Computed values

trigonal Al3NiRu2U3 in P31m, neutral native uranium interstitial (U(i)), 27-atom simulation cell by PBEsol -> largest shift of a host atom 0.765 Å
monoclinic AgBiO8W2 in C2/m, neutral native silver interstitial (Ag(i)), 24-atom simulation cell by r²SCAN -> largest shift of a host atom 0.693 Å
Hf2Ta2C3 in R3m, neutral Hf interstitial, 28-atom cell by r²SCAN -> largest shift of a host atom 0.280 Å
monoclinic O8P2SrV in C2/m, neutral vacant oxygen site (Va(O)) (site 3 of 3), 48-atom simulation cell by PBEsol -> largest shift of a host atom 0.694 Å